First-principles data

Calculations on Mg on Hf's site next to a vacancy of O in HfZrO4 in Pc (an ordered alloy) with PBE0 yield a pairing energy (energy cost of separating the pair) for Mg_Hf²⁻ + V_O²⁺ → (Mg_Hf-V_O)⁰ of 1.48 eV, a pairing energy (energy cost of separating the pair) for Mg_Hf²⁻ + V_O⁺ → (Mg_Hf-V_O)⁻ of 0.79 eV, a pairing energy (energy cost of separating the pair) for Mg_Hf²⁻ + V_O⁰ → (Mg_Hf-V_O)²⁻ of 0.11 eV and a pairing energy (energy cost of separating the pair) for Mg_Hf²⁻ + V_O²⁻ → (Mg_Hf-V_O)⁴⁻ of -0.47 eV.
With HSE06 hybrid DFT, we obtain for a defect pair of a C self-interstitial and a C self-interstitial in diamond (C) a pairing energy (energy cost of separating the pair) for Cᵢ⁰ + Cᵢ⁺ → (Cᵢ-Cᵢ)⁺ of 6.23 eV, a pairing energy (energy cost of separating the pair) for Cᵢ⁰ + Cᵢ⁰ → (Cᵢ-Cᵢ)⁰ of 7.01 eV and a pairing energy (energy cost of separating the pair) for Cᵢ⁻ + Cᵢ⁰ → (Cᵢ-Cᵢ)⁻ of 6.45 eV.
Calculations on Sr on La's site next to Zr on La's site in hexagonal La2O3 in P-3m1 with PBE0 (remark: the host may rearrange around Sr_La–Zr_La(+1)) yield a pairing energy (energy cost of separating the pair) for Sr_La⁰ + Zr_La⁺ → (Sr_La-Zr_La)⁺ of 0.48 eV.
Calculations on a defect pair of an O vacancy and a La atom occupying a Hf lattice site in zircon-type HfSiO₄ with r2SCAN meta-GGA yield a pairing energy (energy cost of separating the pair) for La_Hf⁻ + V_O²⁺ → (La_Hf-V_O)⁺ of 1.46 eV, a pairing energy (energy cost of separating the pair) for La_Hf⁻ + V_O⁰ → (La_Hf-V_O)⁻ of 0.69 eV, a pairing energy (energy cost of separating the pair) for La_Hf⁻ + V_O⁻ → (La_Hf-V_O)²⁻ of 0.53 eV and a pairing energy (energy cost of separating the pair) for La_Hf⁻ + V_O²⁻ → (La_Hf-V_O)³⁻ of -0.34 eV.
Calculations on a defect pair of a Si atom occupying a Zr lattice site and a Cl atom occupying an O lattice site in m-ZrO₂ with HSE06 hybrid DFT (remark: some electrons of Si_Zr(-2) may be the host's own) yield a pairing energy (energy cost of separating the pair) for Cl_O⁺ + Si_Zr²⁻ → (Cl_O-Si_Zr)⁻ of 1.34 eV.
With PBE0, we obtain for a defect pair of a Ga atom occupying a Si lattice site and a B atom occupying a Si lattice site in α-quartz SiO₂ in #154 (remark: the host may rearrange around B_Si–Ga_Si(0)) a pairing energy (energy cost of separating the pair) for B_Si⁰ + Ga_Si⁰ → (B_Si-Ga_Si)⁰ of 1.33 eV.
With r2SCAN meta-GGA, we obtain for Ge on Al's site next to Ti on Al's site in alpha-Al2O3 in R-3c (remark: some electrons of Ge_Al(-3) may be the host's own) a pairing energy (energy cost of separating the pair) for Ge_Al³⁻ + Ti_Al⁻ → (Ge_Al-Ti_Al)⁴⁻ of -0.20 eV.
Calculations on a defect pair of interstitial H and a C atom occupying an O lattice site in monoclinic Ga₂O₃ with r2SCAN meta-GGA (remark: the host may rearrange around C_O(+2)) yield a pairing energy (energy cost of separating the pair) for C_O²⁺ + Hᵢ⁺ → (C_O-Hᵢ)³⁺ of 0.09 eV.
Calculations on a defect pair of a Ta atom occupying a Hf lattice site and a N atom occupying an O lattice site in baddeleyite-type HfO₂ with HSE06 hybrid DFT (remark: N_O–Ta_Hf(+6) has rearranged away from the named sites; N_O–Ta_Hf(+6) may not be converged; N_O(+5) may not be converged) yield a pairing energy (energy cost of separating the pair) for N_O⁵⁺ + Ta_Hf⁺ → (N_O-Ta_Hf)⁶⁺ of -1.27 eV.
With HSE06 hybrid DFT, we obtain for a defect pair of interstitial H and an O vacancy in periclase (MgO) a pairing energy (energy cost of separating the pair) for V_O²⁺ + Hᵢ⁺ → (V_O-Hᵢ)³⁺ of -0.74 eV.
With HSE06 hybrid DFT, we obtain for a defect pair of a Si vacancy and a substitutional Au impurity in diamond cubic Si in #227 (remark: the host may rearrange around v_Si(-2)) a pairing energy (energy cost of separating the pair) for Fermi level at the conduction band minimum of 3.27 eV.
Calculations on a defect pair of interstitial F and a Ga vacancy in wurtzite GaN in #186 with HSE06 hybrid DFT (remark: v_Ga–F_i(-4) may not be converged; v_Ga–F_i can rearrange into a lower defect; F_i can rearrange into a lower defect) yield a pairing energy (energy cost of separating the pair) for Fermi level at the conduction band minimum of -0.38 eV.
With r2SCAN meta-GGA, we obtain for a defect pair of an O vacancy and an O vacancy in anatase TiO₂ in #141 a pairing energy (energy cost of separating the pair) for V_O²⁺ + V_O²⁺ → (V_O-V_O)⁴⁺ of -0.14 eV.
Calculations on a defect pair of a Zn self-interstitial and a Cu atom occupying a Zn lattice site in wurtzite ZnO with HSE06 hybrid DFT yield a pairing energy (energy cost of separating the pair) for Fermi level in the middle of the gap of 1.26 eV, a pairing energy (energy cost of separating the pair) for Fermi level at the conduction band minimum of 2.53 eV and a pairing energy (energy cost of separating the pair) for neutral defects of 2.53 eV.
With HSE06 hybrid DFT, we obtain for a defect pair of a Ga atom occupying an Al lattice site and a C atom occupying a N lattice site in w-AlN (remark: C_N–Ga_Al(+5) may not be converged; C_N(+5) may not be converged) a pairing energy (energy cost of separating the pair) for Fermi level at the valence band maximum of 0.94 eV.
Calculations on a defect pair of interstitial H and a Si-on-C antisite defect in 4H-SiC with HSE06 hybrid DFT yield a pairing energy (energy cost of separating the pair) for Si_C⁰ + Hᵢ⁺ → (Si_C-Hᵢ)⁺ of 0.45 eV and a pairing energy (energy cost of separating the pair) for Si_C⁰ + Hᵢ⁻ → (Si_C-Hᵢ)⁻ of 0.29 eV.